Calculations on BaMnO$_2$I in Cmcm, orthorhombic with r2SCAN+U+rVV10 shifted to the HSE06 gap yield a refractive index along the a axis at 589 nm of 2.02, a refractive index n$_b$ at 589 nm of 1.93 and a n$_c$(589 nm) of 2.08.
With r2SCAN+rVV10 shifted to the HSE06 gap, we obtain for TlCl$_4$ in C2/m, monoclinic a refractive index n for 589 nm light polarised at 25° to the c axis of 1.85, a refractive index n$_b$ at 589 nm of 1.86 and a refractive index at 589 nm in a direction 13° from the a axis of 1.94.
With r2SCAN shifted to the HSE06 gap, we obtain for RbCrUO$_6$(OH)·H$_2$O in P2$_1$/c, monoclinic a refractive index at 589 nm in a direction 29° from the a axis of 1.89, a refractive index n for 589 nm light polarised at 52° to the c axis of 1.90 and a refractive index n$_b$ at 589 nm of 1.91.
Calculations on Ba$_3$MnSb$_2$O$_9$ in P$\bar{3}$m1, trigonal with r2SCAN+U shifted to the HSE06 gap yield a n(E ⊥ c) at 589 nm of 2.13 and a n$_c$(589 nm) of 2.25.
With r2SCAN shifted to the HSE06 gap, we obtain for Sr$_2$CeThN$_4$ in P2/m, monoclinic a refractive index at 589 nm normal to the ab plane of 2.89, a refractive index along the a axis at 589 nm of 3.33 and a refractive index n$_b$ at 589 nm of 3.39.
With r2SCAN shifted to the HSE06 gap, we obtain for Li$_2$SrMgCl$_6$ in R3, rhombohedral a n(E ⊥ c) at 589 nm of 1.71 and a n$_c$(589 nm) of 1.70.
Calculations on Na$_3$CdIn$_3$Br$_8$ in R$\bar{3}$m, rhombohedral with r2SCAN+rVV10 shifted to the HSE06 gap yield a n(E ⊥ c) at 589 nm of 2.06 and a n$_c$(589 nm) of 2.14.
With r2SCAN+U shifted to the HSE06 gap, we obtain for Ba$_3$Cr$_2$TaO$_9$ in Ama2, orthorhombic a refractive index along the a axis at 589 nm of 0.84, a refractive index n$_b$ at 589 nm of 2.05 and a n$_c$(589 nm) of 1.91.
With r2SCAN shifted to the HSE06 gap, we obtain for MgMnMo2N4 in P2/c a refractive index (589 nm, nearly ⊥ bc plane) of 3.54, a refractive index n for 589 nm light polarised at 7° to the c axis of 4.12 and a refractive index n$_b$ at 589 nm of 4.13.
With r2SCAN+rVV10 shifted to the HSE06 gap, we obtain for C$_{11}$H$_{11}$NO$_3$S in P$\bar{1}$, triclinic a principal refractive index at 589 nm (17° from b) of 1.59, a refractive index at 589 nm in a direction 35° from the a axis of 1.89 and a refractive index n for 589 nm light polarised at 25° to the c axis of 2.04.